First-principles data

formula; space group; case; theory; result
NbRuCo4; F-43m; -0.75% biaxial strain in the (111) plane; GGA-PBEsol; "density of states within about 0.2 eV of the Fermi level 1.383 states/eV per atom; spin polarisation near the Fermi level -38.79 %; largest spin moment on one atom 1.321 μB; magnetocrystalline anisotropy (positive for an easy axis) 0.002 meV/atom; magnetocrystalline anisotropy per volume (positive for an easy axis) 0.021 MJ/m³; orbital moment of the most magnetic element 0.064 μB"
2H-tungsten disulfide; -; chlorine dopant on a sulfur site; HSE06 hybrid DFT; "transition level above valence band (+1/0) 1.12 eV; transition level below conduction band (+1/0) 0.39 eV"